Within HSE, a C_O center in melt-quenched amorphous InO (atomic ratio In:O = 40:60) (⟨…⟩ over sites) (remark: this method missed its lab check; a learned potential made the glass) is found to have a vertical level above valence band (charge -2 to -1) of 1.51 eV and a vertical level below conduction band (charge -2 to -1) of 0.61 eV. Within HSE, a Ni_Al center in melt-quenched amorphous AlHfO (atomic ratio Al:Hf:O = 25:12.5:62.5) (⟨…⟩ over sites) (remark: this method missed its lab check; a learned potential made the glass; often inside a band) is found to have a vertical level above valence band (charge -1 to -2) of 6.34 eV and a vertical level below conduction band (charge -1 to -2) of -0.61 eV.